Simulation summary

hexagonal RhFe2Ba3O9 in P6_3mc, No. 186 by DFT (r2SCAN) → mean spins with what they induce (Rh) 2.54 μB
orthorhombic Cu2BaGe in Pmmn, No. 59 by DFT (PBEsol) → resistivity at 300 K 33.6 μΩ cm
tetragonal TiSrN2 in P4/nmm, No. 129, chromium substitutional on titanium by r²SCAN with HSE06 band edges (remark: further charges may be stable) → zero phonon line (electron capture at charge +2) 1.64 eV, relaxation energy (electron capture at charge +2) 0.39 eV, mean phonon energy (electron capture at charge +2) 84 meV, lower bound on the Huang Rhys factor (electron capture at charge +2) 4.7, emission peak if radiative (electron capture at charge +2) 1.24 eV
Bi2MgTiO6 in R3 by DFT (r2SCAN) → energy above hull 14 meV/atom, cohesive energy 5.05 eV/atom, density 7.72 g/cm³, formation energy with spin-orbit coupling -2.158 eV/atom
tetragonal Mg5SeS4(114) slab in I4/mmm, No. 139 by DFT (r2SCAN) → surface energy 0.61 J/m²
YZn3 in Pnma, (001) surface, ending in Y over Zn by DFT (r2SCAN) → work function 3.20 eV
orthorhombic Sn2CeBaS6 in Pmc2_1, No. 26, 119Sn Mössbauer spectrum by DFT (r2SCAN) → mean isomer shift against CaSnO3 or SnO2 1.95 mm/s
NiAu4Ag in P4/mmm by DFT (r2SCAN) → density of states within about 0.4 eV of the Fermi level 0.656 states/eV per atom